Simulation summary

C<sub>14</sub>H<sub>18</sub>Cl<sub>2</sub>HgN<sub>2</sub> [P-4b2] | r²SCAN+SOC | energy separation of the spin-split valence bands: 0.00 meV | conduction-band spin splitting Δ<sub>c</sub>: 0.00 meV